Formula & Symmetry & Functional & Result \\
\hline
calcite-type FeCO$_3$ & - & PBE0 & unit cell volume (hexagonal axes) 294.3 Å³; number of atoms in the cell 30 \\
NbMoCN & P3m1 & PBE & unit cell volume 42.71 Å³; number of atoms in the cell 4 \\
RbAgCuVTe$_4$ & Ama2, No. 40 & r2SCAN & cell volume V (32 atoms) 1046 Å³ \\
BaRhCoSn$_2$ & P4/nmm, No. 129 & SevenNet-l3i5 (machine-learned potential) & volume of the unit cell (10 atoms) 227.6 Å³; volume per atom 22.76 Å³ \\
Y$_9$Mg$_4$Co & P6$_3$/mmc, No. 194 & r2SCAN & volume of the conventional unit cell (28 atoms) 793.2 Å³ \\
Ru$_2$Si$_3$ & I4/mmm, No. 139 & r²SCAN+D3(BJ) & volume of the unit cell 127.0 Å³; number of atoms in the cell 10 \\
KRb3Sr4Bi3As & #107 & HSE06 & conventional cell volume (Z = 2) 1099 Å³ \\
LaSmO2Te & I4mm & HSE06 & conventional cell volume (10 atoms) 213.2 Å³; volume per atom 21.32 Å³ \\